Computed values

With r2SCAN+rVV10, we obtain for KBaP (space group P-62m) a static relative permittivity of 30.

Calculations on Na2Ni2TiO5 (space group P-1) with r2SCAN+U yield a calculated density of 4.77 g/cm3 and a signed distance to the hull of all other phases (positive above) of 82 meV atom⁻¹.

Calculations on Ti2Ta3C3Br (space group P-3m1) with DFT-r2SCAN yield a mean atomic volume of 14 Å³/atom.

With DFT-PBEsol, we obtain for HfZrCSi (space group P4/mmm) a directionally averaged resistivity–mean free path product of 31.80 10⁻¹⁶ Ω m², a resistivity–mean free path product in the basal plane of 28.66 10⁻¹⁶ Ω m², a ρλ along the c-axis of 40.74 10⁻¹⁶ Ω m², a Poisson's ratio (Hill) of 0.253, a polycrystalline longitudinal sound velocity of 5.920 km/s and a transverse wave speed cT in a polycrystalline solid of 3.405 km/s.